BiMnIn2Se6 (C2/c) / r²SCAN+rVV10 / E_above_hull: 79 meV atom⁻¹ / crystal binding energy relative to isolated atoms: 3.32 eV/atom / Fermi-level density of states: 0.13 per eV per atom / bare linear specific-heat coefficient γb: 3.0 mJ/(mol K²) / density: 5.93 g/cm3 / E_form (SOC): -0.538 eV/atom
Ag5PdSe5 (C2/m) / r2SCAN / E_above_hull: 65 meV atom⁻¹ / crystal binding energy relative to isolated atoms: 2.94 eV/atom / Fermi-level density of states: 0.35 per eV per atom / bare linear specific-heat coefficient γb: 9.1 mJ/(mol K²) / density: 7.41 g/cm3
La2MgPd2 (P4/mbm) / r2SCAN / E_above_hull: 0.0 meV atom⁻¹ / crystal binding energy relative to isolated atoms: 4.29 eV/atom / Fermi-level density of states: 0.66 per eV per atom / bare linear specific-heat coefficient γb: 7.70 mJ/(mol K²) / density: 6.83 g/cm3
BaBiNpO2 (P1) / r²SCAN+rVV10 / E_above_hull: 150 meV atom⁻¹ / crystal binding energy relative to isolated atoms: 5.59 eV/atom / Fermi-level density of states: 0.16 per eV per atom / bare linear specific-heat coefficient γb: 1.90 mJ/(mol K²) / density: 8.00 g/cm3 / E_form (SOC): -2.521 eV/atom
SrPdPt2Si2 (P-3m1) / r2SCAN / E_above_hull: 33 meV atom⁻¹ / crystal binding energy relative to isolated atoms: 5.34 eV/atom / Fermi-level density of states: 0.39 per eV per atom / bare linear specific-heat coefficient γb: 5.52 mJ/(mol K²) / density: 9.56 g/cm3 / E_form (SOC): -0.887 eV/atom
Sc4IrCu2In (R-3m) / r2SCAN / E_above_hull: 23 meV atom⁻¹ / crystal binding energy relative to isolated atoms: 4.75 eV/atom / Fermi-level density of states: 0.58 per eV per atom / bare linear specific-heat coefficient γb: 10.88 mJ/(mol K²) / density: 6.98 g/cm3 / E_form (SOC): -0.570 eV/atom
CaZn11Al (C2/m) / r2SCAN / E_above_hull: 45 meV atom⁻¹ / crystal binding energy relative to isolated atoms: 1.83 eV/atom / Fermi-level density of states: 0.21 per eV per atom / bare linear specific-heat coefficient γb: 6.2 mJ/(mol K²) / density: 6.47 g/cm3
RbMgCo2Br8 (P-1) / r²SCAN+U+rVV10 / E_above_hull: 101 meV atom⁻¹ / Fermi-level density of states: 0.56 per eV per atom / bare linear specific-heat coefficient γb: 15.8 mJ/(mol K²) / density: 4.13 g/cm3
AgAu4Zn10 (R-3m) / r2SCAN / E_above_hull: 77 meV atom⁻¹ / crystal binding energy relative to isolated atoms: 2.19 eV/atom / Fermi-level density of states: 0.30 per eV per atom / bare linear specific-heat coefficient γb: 10.6 mJ/(mol K²) / density: 9.53 g/cm3 / E_form (SOC): -0.113 eV/atom
hcp hafnium (Hf) / r2SCAN / E_above_hull: 0.0 meV atom⁻¹ / crystal binding energy relative to isolated atoms: 6.36 eV/atom / Fermi-level density of states: 0.62 per eV per atom / bare linear specific-heat coefficient γb: 1.46 mJ/(mol K²) / density: 13.26 g/cm3; vs experimental value: cohesive energy = 6.44 eV per atom (hexagonal), Sommerfeld coefficient = 2.21 mJ/(mol K²) (α, A3), density = 13.31 g/cm³ (hcp)
HfCoC (P-62m) / r2SCAN / E_above_hull: 370 meV atom⁻¹ / crystal binding energy relative to isolated atoms: 6.59 eV/atom / Fermi-level density of states: 0.21 per eV per atom / bare linear specific-heat coefficient γb: 1.50 mJ/(mol K²) / density: 12.45 g/cm3 / E_form (SOC): -0.355 eV/atom
MnPd2Pt5 (I4/mmm) / r2SCAN / E_above_hull: 0.0 meV atom⁻¹ / crystal binding energy relative to isolated atoms: 5.27 eV/atom / Fermi-level density of states: 0.87 per eV per atom / bare linear specific-heat coefficient γb: 16.48 mJ/(mol K²) / density: 17.17 g/cm3 / E_form (SOC): -0.276 eV/atom